Calculated properties

* Co7Al6 in I4/mmm: DFT-PBEsol volume of the unit cell (26 atoms) 292.2 Å³
* ZrNbW2N4 in Pmm2: DFT-r2SCAN volume of the unit cell (Z = 1) 85.44 Å³
* Sc2Ni2Zn3 in C2/m: DFT-r2SCAN volume of the unit cell 213.6 Å³, number of formula units Z 2
* magnesium selenate in I-4: HISS volume of the unit cell (12 atoms) 234.4 Å³
* In3Ga3NAs5 in Pmm2: DFT-HSE06 volume of the unit cell (12 atoms) 278.6 Å³
* 3C-carborundum: DFT (LDA) volume of the unit cell 80.90 Å³, number of formula units Z 4
* ordered Sc0.25Al0.75N in Amm2: DFT-r2SCAN volume of the unit cell 182.2 Å³, number of atoms in the cell 16
* ZrCu2 in I4/mmm: DFT-PBE volume of the unit cell 93.66 Å³, number of formula units Z 2
* Y3Ag2Al4 in C2/m: DFT-r2SCAN volume of the unit cell (Z = 2) 387.2 Å³, volume per atom 21.51 Å³
* PbSiPAs in R3m: DFT (LDA) volume of the unit cell (hexagonal axes, Z = 3) 319.6 Å³
* Ba2Sc3GaO8 in P3: DFT-PBEsol volume of the unit cell 244.9 Å³, number of atoms in the cell 14
* YFe4N4 in I4/m: DFT-r2SCAN volume of the unit cell (18 atoms) 194.9 Å³
* Sc2NbB6 in P6/mmm: DFT-r2SCAN volume of the unit cell (9 atoms) 86.58 Å³
* lanthanum oxide bromide in P4/nmm: DFT-HSE06 volume of the unit cell (Z = 2) 141.4 Å³
* Rb2CsNbO4 in I-4: MACE-MPA-0 (machine-learned potential) volume of the unit cell (Z = 2) 415.4 Å³, volume per atom 25.96 Å³
* BaCaPd2Zn2 in P-3m1: DFT-r2SCAN volume of the unit cell 141.4 Å³, number of atoms in the cell 6
* Mn2OF2 in C2/c: r2SCAN+U volume of the unit cell 251.6 Å³, number of atoms in the cell 20
* SnCd4SSe4 in R3m: r2SCAN+rVV10 volume of the unit cell (hexagonal axes, 30 atoms) 690.6 Å³
* Sn(TeO3)2 in P-3: DFT-r2SCAN volume of the unit cell (9 atoms) 157.9 Å³
* K2NbSbO6 in Fm-3m: DFT-r2SCAN volume of the unit cell (Z = 4) 503.8 Å³
* Mg2RhSb in F-43m: DFT-r2SCAN volume of the unit cell 285.4 Å³, number of atoms in the cell 16, volume per atom 17.84 Å³
* YZrCu2Ga2 in P-6m2: PET-MAD-S 1.6 (machine-learned potential) volume of the unit cell 107.0 Å³, number of formula units Z 1
* SrCaTe2 in R-3m: PET-OMAD-S (machine-learned potential) volume of the unit cell (hexagonal axes) 402.5 Å³, number of atoms in the cell 12, volume per atom 33.54 Å³
* TaVNb2O10 in P1: PBEsol+U volume of the unit cell 187.2 Å³, number of formula units Z 1